Simulation summary

- ScTi4S8 [R-3m]: r²SCAN number of electrons in occupied 3d states per Sc atom 1.8, number of electrons in occupied 3d states per Ti atom 2.7, E_F-referenced center of mass of the occupied Ti 3d partial DOS -3.47 eV, number of electrons in occupied 3p states per S atom 4.6, E_F-referenced center of mass of the occupied S 3p partial DOS -4.00 eV
- ZrCuGeAs [P4/nmm]: r²SCAN number of electrons in occupied 4d states per Zr atom 3.2, E_F-referenced center of mass of the occupied Zr 4d partial DOS -2.74 eV, number of electrons in occupied 3d states per Cu atom 9.7, E_F-referenced center of mass of the occupied Cu 3d partial DOS -3.54 eV, number of electrons in occupied 4s states per Ge atom 1.4, E_F-referenced center of mass of the occupied Ge 4s partial DOS -9.23 eV
- La12MgNi5 [Immm, orthorhombic]: r²SCAN number of electrons in occupied 5d states per La atom 2.3, E_F-referenced center of mass of the occupied La 5d partial DOS -1.43 eV, number of electrons in occupied 4f states per La atom 0.1, E_F-referenced center of mass of the occupied La 4f partial DOS -1.35 eV, number of electrons in occupied 3d states per Ni atom 8.8, E_F-referenced center of mass of the occupied Ni 3d partial DOS -2.14 eV
- Y3Zr3NbN8 [R-3m, rhombohedral]: r²SCAN number of electrons in occupied 4d states per Y atom 1.5, E_F-referenced center of mass of the occupied Y 4d partial DOS -3.85 eV, number of electrons in occupied 4d states per Zr atom 2.2, E_F-referenced center of mass of the occupied Zr 4d partial DOS -4.21 eV, number of electrons in occupied 4d states per Nb atom 2.9, E_F-referenced center of mass of the occupied Nb 4d partial DOS -4.91 eV
- Cr4GaC2S [P-6m2, hexagonal]: r²SCAN number of electrons in occupied 3d states per Cr atom 4.9, E_F-referenced center of mass of the occupied Cr 3d partial DOS -2.75 eV, number of electrons in occupied 4s states per Ga atom 1.2, E_F-referenced center of mass of the occupied Ga 4s partial DOS -6.35 eV, number of electrons in occupied 4p states per Ga atom 2.1, E_F-referenced center of mass of the occupied Ga 4p partial DOS -3.19 eV
- ordered In0.5Ga0.5O [R-3m, rhombohedral]: r²SCAN number of electrons in occupied 4p states per Ga atom 0.7, E_F-referenced center of mass of the occupied Ga 4p partial DOS -5.56 eV, number of electrons in occupied 2p states per O atom 4.9, E_F-referenced center of mass of the occupied O 2p partial DOS -4.62 eV
- TiPd4Sn [C2/m, monoclinic]: r²SCAN number of electrons in occupied 3d states per Ti atom 2.7, E_F-referenced center of mass of the occupied Ti 3d partial DOS -2.35 eV, number of electrons in occupied 4d states per Pd atom 9.3, E_F-referenced center of mass of the occupied Pd 4d partial DOS -3.21 eV, number of electrons in occupied 5s states per Sn atom 1.4, E_F-referenced center of mass of the occupied Sn 5s partial DOS -8.13 eV
- Pd3CuAu [C2/c, monoclinic]: r²SCAN number of electrons in occupied 4d states per Pd atom 9.4, E_F-referenced center of mass of the occupied Pd 4d partial DOS -2.29 eV, number of electrons in occupied 3d states per Cu atom 9.8, E_F-referenced center of mass of the occupied Cu 3d partial DOS -1.87 eV, number of electrons in occupied 5d states per Au atom 9.7, E_F-referenced center of mass of the occupied Au 5d partial DOS -4.16 eV
- BaGdAgPo3 [Cmcm, orthorhombic]: r2SCAN+rVV10 number of electrons in occupied 4d states per Ag atom 9.8, occupied Ag 4d band centre relative to the VBM -4.44 eV, number of electrons in occupied 6p states per Po atom 4.8, occupied Po 6p band centre relative to the VBM -2.24 eV
- Na2InPaTe4 [P2/m]: r2SCAN+rVV10 number of electrons in occupied 5s states per In atom 1.5, E_F-referenced center of mass of the occupied In 5s partial DOS -4.24 eV, number of electrons in occupied 5p states per In atom 1.5, number of electrons in occupied 6d states per Pa atom 2.7, number of electrons in occupied 5f states per Pa atom 1.8, E_F-referenced center of mass of the occupied Pa 5f partial DOS -1.15 eV
- W4Cr2Al3C3 [C2/c, monoclinic]: r²SCAN number of electrons in occupied 5d states per W atom 4.9, E_F-referenced center of mass of the occupied W 5d partial DOS -3.95 eV, number of electrons in occupied 3d states per Cr atom 5.1, E_F-referenced center of mass of the occupied Cr 3d partial DOS -2.48 eV, number of electrons in occupied 3p states per Al atom 2.2, E_F-referenced center of mass of the occupied Al 3p partial DOS -4.06 eV
- La4PdPt2 [C2/m, monoclinic]: r²SCAN number of electrons in occupied 5d states per Pt atom 8.8, E_F-referenced center of mass of the occupied Pt 5d partial DOS -3.83 eV
- CsY(SeO3)Cl2 [P2_1/c, monoclinic]: r2SCAN+rVV10 number of electrons in occupied 5p states per Cs atom 6.0, occupied Cs 5p band centre relative to the VBM -5.68 eV, number of electrons in occupied 4d states per Y atom 1.2, occupied Y 4d band centre relative to the VBM -2.28 eV, number of electrons in occupied 4p states per Se atom 2.1, occupied Se 4p band centre relative to the VBM -4.53 eV
- Hf4Ru5Ga [P4/mmm, tetragonal]: r²SCAN number of electrons in occupied 4p states per Ga atom 2.1, E_F-referenced center of mass of the occupied Ga 4p partial DOS -3.59 eV
- La2CuFeO6 [R-3, rhombohedral]: r2SCAN+U number of electrons in occupied 5d states per La atom 1.1, occupied La 5d band centre relative to the VBM -3.24 eV, number of electrons in occupied 4f states per La atom 0.2, occupied La 4f band centre relative to the VBM -2.41 eV, number of electrons in occupied 3d states per Cu atom 9.0, occupied Cu 3d band centre relative to the VBM -4.69 eV
- La2SiN3 [Cmce, orthorhombic]: r²SCAN number of electrons in occupied 5d states per La atom 1.5, E_F-referenced center of mass of the occupied La 5d partial DOS -3.68 eV, number of electrons in occupied 4f states per La atom 0.2, E_F-referenced center of mass of the occupied La 4f partial DOS -3.16 eV, number of electrons in occupied 3p states per Si atom 1.0, E_F-referenced center of mass of the occupied Si 3p partial DOS -6.57 eV
- Mg5Ir [C2/m, monoclinic]: r²SCAN number of electrons in occupied 5d states per Ir atom 8.7, E_F-referenced center of mass of the occupied Ir 5d partial DOS -2.40 eV
- NaLi2VS4 [I-42m]: r²SCAN number of electrons in occupied 3d states per V atom 3.6, occupied V 3d band centre relative to the VBM -2.23 eV, number of electrons in occupied 3p states per S atom 4.8, occupied S 3p band centre relative to the VBM -1.67 eV
- Sr2IrCuGa4 [Amm2, orthorhombic]: r²SCAN number of electrons in occupied 4p states per Ga atom 2.4, E_F-referenced center of mass of the occupied Ga 4p partial DOS -2.84 eV
- Hf6TaSn [Pm-3, cubic]: r²SCAN number of electrons in occupied 5p states per Sn atom 3.1, E_F-referenced center of mass of the occupied Sn 5p partial DOS -3.08 eV
- Rh3Sn2 [P-3m1, trigonal]: r²SCAN number of electrons in occupied 4d states per Rh atom 8.5, E_F-referenced center of mass of the occupied Rh 4d partial DOS -2.28 eV, number of electrons in occupied 5s states per Sn atom 1.3, E_F-referenced center of mass of the occupied Sn 5s partial DOS -8.25 eV, number of electrons in occupied 5p states per Sn atom 2.5, E_F-referenced center of mass of the occupied Sn 5p partial DOS -3.83 eV
- Sr3Pd2 [P4/mbm]: r²SCAN number of electrons in occupied 4d states per Pd atom 9.7, E_F-referenced center of mass of the occupied Pd 4d partial DOS -2.51 eV
- Sc4Ti3O12 [P1, triclinic]: r²SCAN number of electrons in occupied 3d states per Sc atom 1.2, occupied Sc 3d band centre relative to the VBM -2.65 eV, number of electrons in occupied 3d states per Ti atom 1.9, occupied Ti 3d band centre relative to the VBM -3.06 eV, number of electrons in occupied 2p states per O atom 4.9, occupied O 2p band centre relative to the VBM -2.20 eV
- MoFeSb [F-43m, cubic]: r²SCAN number of electrons in occupied 4d states per Mo atom 5.3, E_F-referenced center of mass of the occupied Mo 4d partial DOS -3.10 eV, number of electrons in occupied 3d states per Fe atom 7.1, E_F-referenced center of mass of the occupied Fe 3d partial DOS -2.50 eV, number of electrons in occupied 5s states per Sb atom 1.5, E_F-referenced center of mass of the occupied Sb 5s partial DOS -11.25 eV